{"compound": "D022 HfAl3", "space_group": "I4/mmm", "method": "DFT (r2SCAN)", "shear modulus [GPa]": 94, "Young's modulus [GPa]": 221}
{"compound": "CoNiP2", "space_group": "Pmc21", "method": "DFT (r2SCAN)", "shear modulus [GPa]": 77.8, "Young's modulus [GPa]": 202, "Poisson ratio": 0.30, "density [g/cm³]": 6.31, "hydrostatic bulk modulus [GPa]": 166, "universal anisotropy index": 0.66}